First-principles data

Calculations on an arsenic dopant on an antimony site (AsSb) in InAl3Sb4 (P-43m) (1 in 16) with PBEsol (remark: doubtful) yield an energy of substitution of -0.40 eV.
Calculations on rhombohedral K2Sn2O3 (R-3m) (gap: HSE06, wavelength: 589, thickness: 500) with r²SCAN+rVV10 yield a calculated Kane parameter Ep for the transition across the lowest direct bandgap of 5.31 eV.
Calculations on ThPbSe (P4/nmm) with r²SCAN yield a formation energy per atom of -1.27 eV atom⁻¹.
Calculations on Ga2ScCu3O6 (C2/m) with PET-OMAD-S (machine-learned potential) yield a K0 of 154 GPa.